First-principles data

[r2SCAN+rVV10 with HSE06 band edges] HgZnSe₂ (mercury zinc selenide) (space group I4̄2d), Zn-site Li (Li_Zn): (-/0) thermodynamic transition level above the valence band edge = 0.02 eV, (-/0) thermodynamic transition level below the conduction band edge = 0.98 eV
[r²SCAN] Sc₂Fe₂Ga₂C (scandium iron gallium carbide) (space group C2/m): worst-axis ρ0λ = 58.0 ×10⁻¹⁶ Ω m²
[r²SCAN] Sc3TlC (space group Pm-3m): a-axis length = 4.544 Å, mass density = 6.218 g/cm³, nearest-neighbor distance averaged over all atoms = 2.460 Å [experiment: a = 4.517 Å (cubic antiperovskite)]
[r2SCAN+rVV10] glassy Al₀.₈Sc₀.₁₂La₀.₀₈O₁.₅ (remark: a learned potential made the glass): Cahill minimum lattice thermal conductivity at 300 K = 1.3 W/m-K, high-temperature limit of the Cahill-Pohl minimum thermal conductivity = 1.6 W/m-K, longitudinal wave velocity = 6.94 km s⁻¹, shear wave speed = 3.77 km s⁻¹
[r²SCAN] Ca-Ga compound CaGa₇ (space group C2/m): principal EFG component Vzz at the Ca site = 1.53 ×10²¹ V/m², asymmetry parameter of the electric field gradient at Ca = 0.41, Ca NQCC (absolute value) = 1.51 MHz, max. NQR freq. (Ca) = 0.318 MHz
[r²SCAN] La₈O₃N₄ (space group C2/m): n(La 5d) per atom summed over filled states = 1.6, normalized first moment of the occupied La 5d projected density of states about EF = -2.54 eV, n(La 4f) per atom summed over filled states = 0.2, normalized first moment of the occupied La 4f projected density of states about EF = -2.57 eV, n(O 2p) per atom summed over filled states = 4.8, normalized first moment of the occupied O 2p projected density of states about EF = -4.86 eV
[GAM] antiperovskite Co₄N, +1.5% biaxial strain in the (001) plane: average volume per atom = 10.8 Å3/atom
[r2SCAN+rVV10] Tl₂TiW₂Se₆ (thallium titanium tungsten selenide) (space group P6̄2m): total magnetic moment per atom = 0.00 μB/atom